Formula & Theory & Remark & Result \\
\hline
amorphous Ge48Te34Se18 & r²SCAN+rVV10 & a learned potential made the glass; this method failed its lab check; its conductivities tend to be low & Allen–Feldman κ at 100 K 0.156 W m-1 K-1; Allen–Feldman κ at 150 K 0.164 W m-1 K-1; Allen–Feldman κ at 200 K 0.167 W m-1 K-1; Allen–Feldman κ at 250 K 0.169 W m-1 K-1; Allen–Feldman κ at 400 K 0.170 W m-1 K-1; Allen–Feldman κ at 500 K 0.171 W m-1 K-1 \\
amorphous Hf85Zr9Sc6 oxynitride with 50% N & r²SCAN+rVV10 & a learned potential made the glass; this method failed its lab check; its conductivities tend to be low & Allen–Feldman κ at 600 K 0.971 W m-1 K-1 \\
melt-quenched amorphous 40.3ZnO·19.5Ga₂O₃·14.8In₂O₃·25.5ZrO₂ & r²SCAN+rVV10 & a learned potential made the glass; this method failed its lab check; its conductivities tend to be low & Allen–Feldman κ at 100 K 0.466 W m-1 K-1; Allen–Feldman κ at 150 K 0.617 W m-1 K-1; Allen–Feldman κ at 200 K 0.719 W m-1 K-1; Allen–Feldman κ at 250 K 0.789 W m-1 K-1; Allen–Feldman κ at 400 K 0.898 W m-1 K-1; Allen–Feldman κ at 500 K 0.930 W m-1 K-1 \\
melt-quenched amorphous Ge₄₀Te₄₂Se₁₈ & r²SCAN+rVV10 & a learned potential made the glass; this method failed its lab check; its conductivities tend to be low & Allen–Feldman κ at 100 K 0.137 W m-1 K-1; Allen–Feldman κ at 150 K 0.143 W m-1 K-1; Allen–Feldman κ at 200 K 0.145 W m-1 K-1; Allen–Feldman κ at 250 K 0.147 W m-1 K-1; Allen–Feldman κ at 400 K 0.148 W m-1 K-1; Allen–Feldman κ at 500 K 0.148 W m-1 K-1 \\
melt-quenched amorphous 49Al₂O₃·30P₂O₅·21B₂O₃ & r²SCAN+rVV10 & a learned potential made the glass; this method failed its lab check; its conductivities tend to be low & Allen–Feldman κ at 600 K 1.00 W m-1 K-1 \\
melt-quenched amorphous Si₈₈H₁₂ (at.%, ρ = 2.144 g/cm³) & r²SCAN+rVV10 & a learned potential made the glass; this method failed its lab check; its conductivities tend to be low & Allen–Feldman κ at 100 K 0.376 W m-1 K-1; Allen–Feldman κ at 150 K 0.488 W m-1 K-1; Allen–Feldman κ at 200 K 0.552 W m-1 K-1; Allen–Feldman κ at 250 K 0.591 W m-1 K-1; Allen–Feldman κ at 400 K 0.641 W m-1 K-1; Allen–Feldman κ at 500 K 0.655 W m-1 K-1 \\
melt-quenched amorphous (ZnO)₀.₄₈₂(In₂O₃)₀.₂₀₅(SnO₂)₀.₃₁₃ & r²SCAN+rVV10 & a learned potential made the glass; this method failed its lab check; its conductivities tend to be low & Allen–Feldman κ at 100 K 0.445 W m-1 K-1; Allen–Feldman κ at 150 K 0.582 W m-1 K-1; Allen–Feldman κ at 200 K 0.677 W m-1 K-1; Allen–Feldman κ at 250 K 0.741 W m-1 K-1; Allen–Feldman κ at 400 K 0.839 W m-1 K-1; Allen–Feldman κ at 500 K 0.868 W m-1 K-1 \\
melt-quenched amorphous 55Y₂O₃·45SiO₂ & r²SCAN+rVV10 & a learned potential made the glass; this method failed its lab check; its conductivities tend to be low & Allen–Feldman κ at 100 K 0.445 W m-1 K-1; Allen–Feldman κ at 150 K 0.598 W m-1 K-1; Allen–Feldman κ at 200 K 0.700 W m-1 K-1; Allen–Feldman κ at 250 K 0.768 W m-1 K-1; Allen–Feldman κ at 400 K 0.874 W m-1 K-1; Allen–Feldman κ at 500 K 0.907 W m-1 K-1 \\
melt-quenched amorphous (SiO₂)₀.₉₂(GeO₂)₀.₀₈ & r²SCAN+rVV10 & a learned potential made the glass; the cells have voids; this method failed its lab check; its conductivities tend to be low & Allen–Feldman κ at 600 K 1.06 W m-1 K-1 \\
melt-quenched amorphous Si₂₄C₅₂N₁₄O₁₀ (ρ = 2.413 g/cm³) & r²SCAN+rVV10 & a learned potential made the glass; this method failed its lab check; its conductivities tend to be low & Allen–Feldman κ at 600 K 1.47 W m-1 K-1 \\